First-principles data

formula & space group & case & measured & theory & result \\
\hline
TiSnPtS6 & R3 & - & - & LDA & electron effective mass 1.04 m_e \\
In₃S₄ & #215 & - & - & HSE06 & lowest optical phonon at the zone centre (negative if imaginary) 63.25 cm⁻¹ \\
SrMg₂Sb₂ & #164 & - & - & r²SCAN+rVV10 & mean Bader charge (Sr) 1.44 e; mean Bader charge (Mg) 1.56 e; mean Bader charge (Sb) -2.27 e \\
T′-La2PdO4 & I4/mmm & - & - & r²SCAN & states at the Fermi level 0.39 per eV per atom \\
Bi₂GeTe₄ & #166 & - & density = 7.54 g/cm³ (hexagonal, experimental density) & r²SCAN+rVV10 & density 7.31 g/cm³; energy above competing phases 22 meV/atom; cohesive energy 2.93 eV/atom \\
Ca4YSe5 & I4/m & - & - & r²SCAN+rVV10 & elastic constant (C11) 131 GPa; elastic constant (C12) 29.8 GPa; elastic constant (C13) 18.5 GPa; elastic constant (C33) 146 GPa; elastic constant (C44) 29.9 GPa; elastic constant (C66) 41.6 GPa \\
Ta24Os5Ir3 & Im-3 & - & - & PBEsol & volume 16.7 Å³/atom \\
CaBe2Ge2-type TbIr₂Si₂ & - & - & - & r²SCAN & interband ε2 (3 eV) 10; interband ε2 (5 eV) 8.9 \\
BaSrF₂Br₂ & #99 & - & - & MS1 & calculated smallest direct gap 5.612 eV \\
ordered Li₃Sb₀.₅As₀.₅ & #141 & Hᵢ defect & - & r²SCAN, against HSE06's band edges & defect's donor level, below the conduction-band bottom 0.87 eV; defect's acceptor level, above the valence-band top 0.51 eV; defect's deepest level, from the nearer band edge 0.51 eV; formation energy of interstitial H⁺ at the valence-band top, from H2 gas 1.07 eV \\
Bi₃TaO₇ & #20 & - & Bi3TaO7 (phase not stated): density = 9.327 g/cm³ (from XRD lattice parameters) & r²SCAN & energy above hull 20 meV/atom; cohesive energy 5.05 eV/atom; density 9.33 g/cm³; formation energy with spin-orbit coupling -1.760 eV/atom \\
Ba8Bi5Te & I-4 & - & - & r²SCAN+rVV10 & mean Bader charge (Ba) 1.25 e; mean Bader charge (Bi) -1.71 e; mean Bader charge (Te) -1.45 e \\